First-principles data

DFT-r2SCAN run on ZnTeO4 [Pbcn] finished: electrons per atom (filled shells, O 2p) = 5.1, band centre from the valence band top (filled shells, O 2p) = -3.25 eV
r2SCAN+rVV10 run on NaOsH2Br8 [C2/m] finished: electrons per atom (filled shells, Os 5d) = 6.0, band centre from the valence band top (filled shells, Os 5d) = -3.61 eV, electrons per atom (filled shells, H 1s) = 0.6, band centre from the valence band top (filled shells, H 1s) = -5.25 eV, electrons per atom (filled shells, Br 4p) = 5.3, band centre from the valence band top (filled shells, Br 4p) = -1.98 eV
DFT-r2SCAN run on ZrFeAl2 [P21/m] finished: electrons per atom (filled shells, Zr 4d) = 3.1, band centre from the Fermi level (filled shells, Zr 4d) = -2.04 eV, electrons per atom (filled shells, Fe 3d) = 6.8, band centre from the Fermi level (filled shells, Fe 3d) = -2.33 eV, electrons per atom (filled shells, Al 3p) = 2.4, band centre from the Fermi level (filled shells, Al 3p) = -3.04 eV
DFT-r2SCAN run on SrEu(CN2)I2 [Cm] finished: electrons per atom (filled shells, Eu 5d) = 0.9, band centre from the valence band top (filled shells, Eu 5d) = -4.96 eV, electrons per atom (filled shells, Eu 4f) = 7.0, band centre from the valence band top (filled shells, Eu 4f) = -0.09 eV, electrons per atom (filled shells, C 2p) = 1.9, band centre from the valence band top (filled shells, C 2p) = -7.54 eV
r2SCAN+U run on K5Ti3F14 [P4/mnc] finished: electrons per atom (filled shells, K 3p) = 6.0, band centre from the valence band top (filled shells, K 3p) = -13.61 eV, electrons per atom (filled shells, Ti 3d) = 1.9, band centre from the valence band top (filled shells, Ti 3d) = -3.68 eV, electrons per atom (filled shells, F 2p) = 5.7, band centre from the valence band top (filled shells, F 2p) = -5.62 eV
DFT-r2SCAN run on In5Zn3La4 [Pm] finished: electrons per atom (filled shells, La 5d) = 2.3, band centre from the Fermi level (filled shells, La 5d) = -2.20 eV, electrons per atom (filled shells, La 4f) = 0.1, band centre from the Fermi level (filled shells, La 4f) = -1.55 eV, electrons per atom (filled shells, Zn 3d) = 9.9, band centre from the Fermi level (filled shells, Zn 3d) = -7.51 eV
DFT-r2SCAN run on BaIn3Sn2 [C2/m] finished: electrons per atom (filled shells, Sn 5s) = 1.4, band centre from the Fermi level (filled shells, Sn 5s) = -7.38 eV, electrons per atom (filled shells, Sn 5p) = 3.0, band centre from the Fermi level (filled shells, Sn 5p) = -2.68 eV
DFT-r2SCAN run on KAgCO3 (silver potassium carbonate) [Pcca] finished: electrons per atom (filled shells, K 3p) = 6.0, band centre from the valence band top (filled shells, K 3p) = -12.18 eV, electrons per atom (filled shells, Ag 4d) = 9.8, band centre from the valence band top (filled shells, Ag 4d) = -3.08 eV, electrons per atom (filled shells, C 2p) = 1.4, band centre from the valence band top (filled shells, C 2p) = -6.52 eV
DFT-r2SCAN run on Fe8W3Zr [P3m1] finished: electrons per atom (filled shells, Zr 4d) = 3.2, band centre from the Fermi level (filled shells, Zr 4d) = -2.43 eV, electrons per atom (filled shells, W 5d) = 5.1, band centre from the Fermi level (filled shells, W 5d) = -2.43 eV, electrons per atom (filled shells, Fe 3d) = 6.7, band centre from the Fermi level (filled shells, Fe 3d) = -2.71 eV
r2SCAN+rVV10 run on Ru2NiLa6Cl3 [C2/m] finished: electrons per atom (filled shells, Ru 4d) = 7.4, band centre from the Fermi level (filled shells, Ru 4d) = -1.92 eV, electrons per atom (filled shells, Cl 3p) = 5.4, band centre from the Fermi level (filled shells, Cl 3p) = -6.11 eV
DFT-r2SCAN run on GaAu2LaSi [P4/nmm] finished: electrons per atom (filled shells, La 5d) = 2.2, band centre from the Fermi level (filled shells, La 5d) = -2.66 eV, electrons per atom (filled shells, La 4f) = 0.2, band centre from the Fermi level (filled shells, La 4f) = -2.06 eV, electrons per atom (filled shells, Au 5d) = 9.5, band centre from the Fermi level (filled shells, Au 5d) = -5.46 eV
DFT-r2SCAN run on RhNi4Fe [P6/mmm] finished: electrons per atom (filled shells, Fe 3d) = 6.5, band centre from the Fermi level (filled shells, Fe 3d) = -3.59 eV, electrons per atom (filled shells, Ni 3d) = 8.8, band centre from the Fermi level (filled shells, Ni 3d) = -2.28 eV, electrons per atom (filled shells, Rh 4d) = 8.4, band centre from the Fermi level (filled shells, Rh 4d) = -2.96 eV
DFT-r2SCAN run on PtCaTl2O6 [P2_1/c] finished: electrons per atom (filled shells, Tl 6s) = 0.9, band centre from the valence band top (filled shells, Tl 6s) = -5.52 eV, electrons per atom (filled shells, Tl 6p) = 0.7, band centre from the valence band top (filled shells, Tl 6p) = -3.53 eV, electrons per atom (filled shells, Pt 5d) = 7.5, band centre from the valence band top (filled shells, Pt 5d) = -3.69 eV
r2SCAN+rVV10 run on Ba(OH)I·4H2O [P-1] finished: electrons per atom (filled shells, I 5p) = 5.7, band centre from the valence band top (filled shells, I 5p) = -0.70 eV
r2SCAN+rVV10 run on Ba3Cu2Sb4 [C2/m] finished: electrons per atom (filled shells, Ba 5p) = 6.0, band centre from the Fermi level (filled shells, Ba 5p) = -14.02 eV, electrons per atom (filled shells, Cu 3d) = 9.8, band centre from the Fermi level (filled shells, Cu 3d) = -3.19 eV, electrons per atom (filled shells, Sb 5s) = 1.8, band centre from the Fermi level (filled shells, Sb 5s) = -9.46 eV
DFT-r2SCAN run on CaRh2Al3 [Cmcm] finished: electrons per atom (filled shells, Rh 4d) = 8.6, band centre from the Fermi level (filled shells, Rh 4d) = -2.88 eV, electrons per atom (filled shells, Al 3p) = 2.2, band centre from the Fermi level (filled shells, Al 3p) = -3.17 eV
r2SCAN+U run on NaCoS2O8 [C2/m] finished: electrons per atom (filled shells, Co 3d) = 6.8, band centre from the valence band top (filled shells, Co 3d) = -4.78 eV, electrons per atom (filled shells, S 3p) = 1.2, band centre from the valence band top (filled shells, S 3p) = -6.20 eV, electrons per atom (filled shells, O 2p) = 4.9, band centre from the valence band top (filled shells, O 2p) = -3.04 eV
DFT-r2SCAN run on Sr(NO3)2 (strontium dinitrate) [Pa-3] finished: electrons per atom (filled shells, N 2p) = 1.8, band centre from the valence band top (filled shells, N 2p) = -7.35 eV, electrons per atom (filled shells, O 2p) = 4.5, band centre from the valence band top (filled shells, O 2p) = -2.79 eV
DFT-r2SCAN run on Al2CuRh2MnTi2 [P-4m2] finished: electrons per atom (filled shells, Cu 3d) = 9.7, band centre from the Fermi level (filled shells, Cu 3d) = -3.69 eV, electrons per atom (filled shells, Al 3p) = 2.5, band centre from the Fermi level (filled shells, Al 3p) = -3.39 eV
r2SCAN+rVV10 run on C14H14F3NO3 [P-1] finished: electrons per atom (filled shells, N 2p) = 3.3, band centre from the valence band top (filled shells, N 2p) = -6.03 eV, electrons per atom (filled shells, F 2p) = 5.1, band centre from the valence band top (filled shells, F 2p) = -6.47 eV
DFT-r2SCAN run on SrIr2Ga2B [P4/mmm] finished: electrons per atom (filled shells, Ir 5d) = 7.9, band centre from the Fermi level (filled shells, Ir 5d) = -4.23 eV, electrons per atom (filled shells, Ga 4s) = 1.2, band centre from the Fermi level (filled shells, Ga 4s) = -7.56 eV, electrons per atom (filled shells, Ga 4p) = 2.4, band centre from the Fermi level (filled shells, Ga 4p) = -3.73 eV
DFT-r2SCAN run on ZnMnZr2 [P4/mmm] finished: electrons per atom (filled shells, Zr 4d) = 3.4, band centre from the Fermi level (filled shells, Zr 4d) = -1.84 eV, electrons per atom (filled shells, Mn 3d) = 5.6, band centre from the Fermi level (filled shells, Mn 3d) = -2.64 eV, electrons per atom (filled shells, Zn 3d) = 9.9, band centre from the Fermi level (filled shells, Zn 3d) = -7.29 eV
DFT-r2SCAN run on TlPO4 [Cmcm] finished: electrons per atom (filled shells, O 2p) = 5.0, band centre from the valence band top (filled shells, O 2p) = -2.89 eV
DFT-r2SCAN run on GaPt2MgLa [I-4m2] finished: electrons per atom (filled shells, Ga 4s) = 1.4, band centre from the Fermi level (filled shells, Ga 4s) = -6.81 eV, electrons per atom (filled shells, Ga 4p) = 2.4, band centre from the Fermi level (filled shells, Ga 4p) = -3.41 eV